DFT results

| Compound | Space group | Method | Result |
|---|---|---|---|
| Zr2Rh5Ga | Pbam | r2SCAN | plasma energy ħω_p 3.20 eV; Fermi-surface rms average of v_F 3.30 ×10⁵ m/s; product of electrical resistivity ρ and carrier mean free path λ 17.2 ×10⁻¹⁶ Ω m²; lowest plasma frequency ω_p 2.62 eV; largest principal value of ω_p 3.68 eV; product of bulk resistivity and mean free path (ρ_0λ) along the optimal axis 13.3 ×10⁻¹⁶ Ω m² |
| Y2Ru2CP2 | C2/m | r2SCAN | plasma energy ħω_p 3.48 eV; Fermi-surface rms average of v_F 3.72 ×10⁵ m/s; product of electrical resistivity ρ and carrier mean free path λ 16.6 ×10⁻¹⁶ Ω m²; lowest plasma frequency ω_p 2.64 eV; largest principal value of ω_p 4.08 eV; product of bulk resistivity and mean free path (ρ_0λ) along the optimal axis 12.7 ×10⁻¹⁶ Ω m² |
| Hf3Zr3AuSb2 | P-62m | r2SCAN | plasma energy ħω_p 3.02 eV; Fermi-surface rms average of v_F 3.74 ×10⁵ m/s; product of electrical resistivity ρ and carrier mean free path λ 20.6 ×10⁻¹⁶ Ω m²; lowest plasma frequency ω_p 1.45 eV; largest principal value of ω_p 4.81 eV; product of bulk resistivity and mean free path (ρ_0λ) along the optimal axis 8.23 ×10⁻¹⁶ Ω m² |
| Sc4PtAl3 | P4/mmm | r2SCAN | plasma energy ħω_p 3.28 eV; Fermi-surface rms average of v_F 4.71 ×10⁵ m/s; product of electrical resistivity ρ and carrier mean free path λ 22.4 ×10⁻¹⁶ Ω m²; lowest plasma frequency ω_p 2.36 eV; largest principal value of ω_p 3.65 eV; product of bulk resistivity and mean free path (ρ_0λ) along the optimal axis 18.7 ×10⁻¹⁶ Ω m² |
| Cs2LiTlBr5 | Cmc21 | r2SCAN+rVV10 | plasma energy ħω_p 1.62 eV; Fermi-surface rms average of v_F 6.38 ×10⁵ m/s; product of electrical resistivity ρ and carrier mean free path λ 120 ×10⁻¹⁶ Ω m²; lowest plasma frequency ω_p 0.13 eV; largest principal value of ω_p 2.79 eV; product of bulk resistivity and mean free path (ρ_0λ) along the optimal axis 40.6 ×10⁻¹⁶ Ω m² |
| Mg6NiPt5 | Cmmm | r2SCAN | plasma energy ħω_p 6.57 eV; Fermi-surface rms average of v_F 10.9 ×10⁵ m/s; product of electrical resistivity ρ and carrier mean free path λ 12.7 ×10⁻¹⁶ Ω m²; lowest plasma frequency ω_p 6.02 eV; largest principal value of ω_p 7.39 eV; product of bulk resistivity and mean free path (ρ_0λ) along the optimal axis 9.80 ×10⁻¹⁶ Ω m² |
| Pt6Ge5 | P21/m | r2SCAN | plasma energy ħω_p 3.16 eV; Fermi-surface rms average of v_F 6.06 ×10⁵ m/s; product of electrical resistivity ρ and carrier mean free path λ 31.7 ×10⁻¹⁶ Ω m²; lowest plasma frequency ω_p 2.09 eV; largest principal value of ω_p 4.25 eV; product of bulk resistivity and mean free path (ρ_0λ) along the optimal axis 19.1 ×10⁻¹⁶ Ω m² |
| Mg2Cu3Zn | P63/mmc | r2SCAN | plasma energy ħω_p 5.76 eV; Fermi-surface rms average of v_F 7.12 ×10⁵ m/s; product of electrical resistivity ρ and carrier mean free path λ 11.7 ×10⁻¹⁶ Ω m²; lowest plasma frequency ω_p 4.52 eV; largest principal value of ω_p 6.30 eV; product of bulk resistivity and mean free path (ρ_0λ) along the optimal axis 10.4 ×10⁻¹⁶ Ω m² |
| CrV2Te4 | C2/m | r2SCAN | plasma energy ħω_p 1.61 eV; Fermi-surface rms average of v_F 2.58 ×10⁵ m/s; product of electrical resistivity ρ and carrier mean free path λ 52.1 ×10⁻¹⁶ Ω m²; lowest plasma frequency ω_p 1.33 eV; largest principal value of ω_p 1.84 eV; product of bulk resistivity and mean free path (ρ_0λ) along the optimal axis 43.9 ×10⁻¹⁶ Ω m² |
| Cs2RbCdF6 | Fm-3m | r2SCAN | plasma energy ħω_p 1.21 eV; Fermi-surface rms average of v_F 1.50 ×10⁵ m/s; product of electrical resistivity ρ and carrier mean free path λ 51.2 ×10⁻¹⁶ Ω m²; transport spin polarization -100 % |
| La2ZrIr3Ge4 | P-4m2 | r2SCAN | plasma energy ħω_p 3.98 eV; Fermi-surface rms average of v_F 4.60 ×10⁵ m/s; product of electrical resistivity ρ and carrier mean free path λ 15.1 ×10⁻¹⁶ Ω m²; lowest plasma frequency ω_p 2.70 eV; largest principal value of ω_p 4.49 eV; product of bulk resistivity and mean free path (ρ_0λ) along the optimal axis 12.5 ×10⁻¹⁶ Ω m² |
| Sc3CuS | Cmcm | r2SCAN | plasma energy ħω_p 2.52 eV; Fermi-surface rms average of v_F 2.92 ×10⁵ m/s; product of electrical resistivity ρ and carrier mean free path λ 23.8 ×10⁻¹⁶ Ω m²; lowest plasma frequency ω_p 1.97 eV; largest principal value of ω_p 3.25 eV; product of bulk resistivity and mean free path (ρ_0λ) along the optimal axis 14.8 ×10⁻¹⁶ Ω m² |
| Sc3Fe7Ga2 | R-3m | r2SCAN | plasma energy ħω_p 3.38 eV; Fermi-surface rms average of v_F 3.40 ×10⁵ m/s; product of electrical resistivity ρ and carrier mean free path λ 17.3 ×10⁻¹⁶ Ω m²; lowest plasma frequency ω_p 2.77 eV; largest principal value of ω_p 4.36 eV; product of bulk resistivity and mean free path (ρ_0λ) along the optimal axis 13.0 ×10⁻¹⁶ Ω m² |
| Ta6PtSb | Pm-3 | r2SCAN | plasma energy ħω_p 2.57 eV; Fermi-surface rms average of v_F 1.97 ×10⁵ m/s; product of electrical resistivity ρ and carrier mean free path λ 17.1 ×10⁻¹⁶ Ω m²; transport spin polarization -1 % |
| La3Pt2B2N3 | I4/mmm | r2SCAN | plasma energy ħω_p 3.67 eV; Fermi-surface rms average of v_F 6.04 ×10⁵ m/s; product of electrical resistivity ρ and carrier mean free path λ 22.5 ×10⁻¹⁶ Ω m²; lowest plasma frequency ω_p 2.81 eV; largest principal value of ω_p 4.03 eV; product of bulk resistivity and mean free path (ρ_0λ) along the optimal axis 18.1 ×10⁻¹⁶ Ω m² |
| La2AgAl4Ge3 | P-4m2 | r2SCAN | plasma energy ħω_p 3.87 eV; Fermi-surface rms average of v_F 5.53 ×10⁵ m/s; product of electrical resistivity ρ and carrier mean free path λ 19.8 ×10⁻¹⁶ Ω m²; lowest plasma frequency ω_p 3.62 eV; largest principal value of ω_p 4.33 eV; product of bulk resistivity and mean free path (ρ_0λ) along the optimal axis 16.3 ×10⁻¹⁶ Ω m² |
| TiSnSe4 | C2/m | r2SCAN+rVV10 | plasma energy ħω_p 1.93 eV; Fermi-surface rms average of v_F 3.67 ×10⁵ m/s; product of electrical resistivity ρ and carrier mean free path λ 52.9 ×10⁻¹⁶ Ω m²; lowest plasma frequency ω_p 1.49 eV; largest principal value of ω_p 2.13 eV; product of bulk resistivity and mean free path (ρ_0λ) along the optimal axis 40.2 ×10⁻¹⁶ Ω m² |
| InNbS2 | P-6m2 | r2SCAN | plasma energy ħω_p 2.33 eV; Fermi-surface rms average of v_F 3.04 ×10⁵ m/s; product of electrical resistivity ρ and carrier mean free path λ 33.2 ×10⁻¹⁶ Ω m²; lowest plasma frequency ω_p 2.14 eV; largest principal value of ω_p 2.42 eV; product of bulk resistivity and mean free path (ρ_0λ) along the optimal axis 29.3 ×10⁻¹⁶ Ω m² |
| Zr9Mo4Co | P63/mmc | r2SCAN | plasma energy ħω_p 1.96 eV; Fermi-surface rms average of v_F 1.84 ×10⁵ m/s; product of electrical resistivity ρ and carrier mean free path λ 26.4 ×10⁻¹⁶ Ω m²; lowest plasma frequency ω_p 1.90 eV; largest principal value of ω_p 2.07 eV; product of bulk resistivity and mean free path (ρ_0λ) along the optimal axis 23.7 ×10⁻¹⁶ Ω m² |
| Fr2CrI4 | I4/mmm | r2SCAN+U+rVV10 | plasma energy ħω_p 1.56 eV; Fermi-surface rms average of v_F 6.23 ×10⁵ m/s; product of electrical resistivity ρ and carrier mean free path λ 128 ×10⁻¹⁶ Ω m²; lowest plasma frequency ω_p 0.25 eV; largest principal value of ω_p 1.91 eV; product of bulk resistivity and mean free path (ρ_0λ) along the optimal axis 86.4 ×10⁻¹⁶ Ω m² |
| LiCoGe | P4/nmm | r2SCAN | plasma energy ħω_p 3.24 eV; Fermi-surface rms average of v_F 4.61 ×10⁵ m/s; product of electrical resistivity ρ and carrier mean free path λ 22.8 ×10⁻¹⁶ Ω m²; lowest plasma frequency ω_p 2.05 eV; largest principal value of ω_p 3.70 eV; product of bulk resistivity and mean free path (ρ_0λ) along the optimal axis 18.2 ×10⁻¹⁶ Ω m² |
| Ta2RhPd | I4/mmm | r2SCAN | plasma energy ħω_p 6.59 eV; Fermi-surface rms average of v_F 6.00 ×10⁵ m/s; product of electrical resistivity ρ and carrier mean free path λ 7.31 ×10⁻¹⁶ Ω m²; lowest plasma frequency ω_p 6.45 eV; largest principal value of ω_p 6.87 eV; product of bulk resistivity and mean free path (ρ_0λ) along the optimal axis 6.85 ×10⁻¹⁶ Ω m² |
| La2CoRuSi2 | P-4m2 | r2SCAN | plasma energy ħω_p 2.47 eV; Fermi-surface rms average of v_F 3.68 ×10⁵ m/s; product of electrical resistivity ρ and carrier mean free path λ 31.8 ×10⁻¹⁶ Ω m²; lowest plasma frequency ω_p 2.42 eV; largest principal value of ω_p 2.56 eV; product of bulk resistivity and mean free path (ρ_0λ) along the optimal axis 31.5 ×10⁻¹⁶ Ω m² |
| Y3PdIn3Ge2 | P-62m | r2SCAN | plasma energy ħω_p 3.16 eV; Fermi-surface rms average of v_F 4.43 ×10⁵ m/s; product of electrical resistivity ρ and carrier mean free path λ 23.4 ×10⁻¹⁶ Ω m²; lowest plasma frequency ω_p 2.88 eV; largest principal value of ω_p 3.28 eV; product of bulk resistivity and mean free path (ρ_0λ) along the optimal axis 22.3 ×10⁻¹⁶ Ω m² |
| La4GeTe3 | Cmmm | r2SCAN+rVV10 | plasma energy ħω_p 3.12 eV; Fermi-surface rms average of v_F 5.34 ×10⁵ m/s; product of electrical resistivity ρ and carrier mean free path λ 28.2 ×10⁻¹⁶ Ω m²; lowest plasma frequency ω_p 3.09 eV; largest principal value of ω_p 3.14 eV; product of bulk resistivity and mean free path (ρ_0λ) along the optimal axis 27.2 ×10⁻¹⁶ Ω m² |
| Ca2PdPt3Ga4 | P-4m2 | r2SCAN | plasma energy ħω_p 4.14 eV; Fermi-surface rms average of v_F 5.08 ×10⁵ m/s; product of electrical resistivity ρ and carrier mean free path λ 15.6 ×10⁻¹⁶ Ω m²; lowest plasma frequency ω_p 3.49 eV; largest principal value of ω_p 4.43 eV; product of bulk resistivity and mean free path (ρ_0λ) along the optimal axis 13.0 ×10⁻¹⁶ Ω m² |
| CaRh2PdGa4 | R-3m | r2SCAN | plasma energy ħω_p 4.50 eV; Fermi-surface rms average of v_F 5.69 ×10⁵ m/s; product of electrical resistivity ρ and carrier mean free path λ 16.2 ×10⁻¹⁶ Ω m²; lowest plasma frequency ω_p 2.18 eV; largest principal value of ω_p 5.29 eV; product of bulk resistivity and mean free path (ρ_0λ) along the optimal axis 12.4 ×10⁻¹⁶ Ω m² |
| ScMgAgAu | F-43m | r2SCAN | plasma energy ħω_p 5.82 eV; Fermi-surface rms average of v_F 6.78 ×10⁵ m/s; product of electrical resistivity ρ and carrier mean free path λ 10.2 ×10⁻¹⁶ Ω m² |
| SrScSb | P4/nmm | r2SCAN+rVV10 | plasma energy ħω_p 1.96 eV; Fermi-surface rms average of v_F 2.72 ×10⁵ m/s; product of electrical resistivity ρ and carrier mean free path λ 40.2 ×10⁻¹⁶ Ω m²; lowest plasma frequency ω_p 1.24 eV; largest principal value of ω_p 2.23 eV; product of bulk resistivity and mean free path (ρ_0λ) along the optimal axis 32.6 ×10⁻¹⁶ Ω m² |
| Au2CuAl | P4/mmm | r2SCAN | plasma energy ħω_p 8.13 eV; Fermi-surface rms average of v_F 12.3 ×10⁵ m/s; product of electrical resistivity ρ and carrier mean free path λ 9.30 ×10⁻¹⁶ Ω m²; lowest plasma frequency ω_p 7.60 eV; largest principal value of ω_p 8.39 eV; product of bulk resistivity and mean free path (ρ_0λ) along the optimal axis 8.80 ×10⁻¹⁶ Ω m² |
| BaIrSi | Cmce | r2SCAN | plasma energy ħω_p 2.69 eV; Fermi-surface rms average of v_F 4.54 ×10⁵ m/s; product of electrical resistivity ρ and carrier mean free path λ 33.9 ×10⁻¹⁶ Ω m²; lowest plasma frequency ω_p 0.99 eV; largest principal value of ω_p 3.44 eV; product of bulk resistivity and mean free path (ρ_0λ) along the optimal axis 21.5 ×10⁻¹⁶ Ω m² |
| Ni3Zn2Ga | P4/mmm | r2SCAN | plasma energy ħω_p 6.00 eV; Fermi-surface rms average of v_F 5.92 ×10⁵ m/s; product of electrical resistivity ρ and carrier mean free path λ 9.55 ×10⁻¹⁶ Ω m²; lowest plasma frequency ω_p 5.20 eV; largest principal value of ω_p 7.34 eV; product of bulk resistivity and mean free path (ρ_0λ) along the optimal axis 7.84 ×10⁻¹⁶ Ω m² |